CaFeO2 (No. 113)
functional: r2SCAN meta-GGA
unit-cell volume: 99.76 Å³
number of formula units Z: 2
volume per atom: 12.47 Å³

Sc2CI2 (No. 164)
functional: SCAN+rVV10
unit-cell volume: 116.4 Å³
number of atoms in the cell: 5

CdYAsSe (No. 160)
functional: DFT (PBEsol)
unit-cell volume (hexagonal axes): 367.2 Å³
number of formula units Z: 3

Hf5Ir4Co (P4/mmm)
functional: HSE12s
remark: not the ground state
unit-cell volume (10 atoms): 173.0 Å³

KLi2Ba4Fe2H15 (No. 164)
functional: r2SCAN meta-GGA
unit-cell volume (24 atoms): 296.9 Å³

W3RhP2 (No. 189)
functional: r2SCAN+rVV10
unit-cell volume: 251.1 Å³
number of atoms in the cell: 18

Mg3Y3Pt2Al (P-62m)
functional: DFT (PBEsol)
unit-cell volume: 193.1 Å³
number of formula units Z: 1

Sr2ZrPd3Sb4 (No. 115)
functional: HSE06 hybrid DFT
unit-cell volume (Z = 1): 244.5 Å³
volume per atom: 24.45 Å³

AuSe2NbO7 (No. 63)
functional: MACE-MPA-0+D3(BJ) (machine-learned potential)
unit-cell volume (44 atoms): 630.5 Å³

rock-salt ZrC (Fm-3m)
functional: DFT-LDA
unit-cell volume: 100.4 Å³
number of atoms in the cell: 8

Ca2PdIn (No. 123)
functional: PET-OMat-S (machine-learned potential)
remark: doubtful: it relaxed to a cell whose proportions differ from the given one's by over 8%
unit-cell volume: 101.2 Å³
number of formula units Z: 1

Pt3ZnGa2 (No. 123)
functional: HSE12s
unit-cell volume: 87.60 Å³
number of formula units Z: 1

Sn4Cd3HgSe8 (No. 160)
functional: rev-vdW-DF2
unit-cell volume (hexagonal axes, 48 atoms): 1465 Å³

Al5As3O3 (No. 25)
functional: r2SCAN meta-GGA
unit-cell volume: 210.7 Å³
number of formula units Z: 1

HfAu (No. 129)
functional: HSE06 hybrid DFT
unit-cell volume (Z = 2): 77.59 Å³
volume per atom: 19.40 Å³

VCr (No. 74)
functional: DFT (PBEsol)
unit-cell volume (Z = 4): 95.44 Å³

iridium
functional: optB88-vdW
unit-cell volume: 58.43 Å³
number of atoms in the cell: 4
volume per atom: 14.61 Å³

Tb4CdS2 (No. 63)
functional: r2SCAN meta-GGA
unit-cell volume (28 atoms): 704.2 Å³

SrMn7O12 (No. 204)
functional: SevenNet-0 (machine-learned potential)
unit-cell volume (40 atoms): 428.6 Å³

body-centered cubic tantalum
functional: HSE06 hybrid DFT
unit-cell volume: 36.23 Å³
number of atoms in the cell: 2
volume per atom: 18.12 Å³

Ti6BSnSi (No. 174)
functional: BLYP
unit-cell volume (Z = 1): 148.1 Å³
volume per atom: 16.45 Å³

TiSn2O6 (P42/mnm)
functional: HSE06 hybrid DFT
unit-cell volume: 206.1 Å³
number of formula units Z: 2
volume per atom: 11.45 Å³

KBaAlH6 (Pnma)
functional: r2SCAN meta-GGA
unit-cell volume: 496.8 Å³
number of formula units Z: 4

In3Se2 (Fdd2)
functional: PET-MAD-S 1.6 (machine-learned potential)
unit-cell volume (40 atoms): 1052 Å³
volume per atom: 26.31 Å³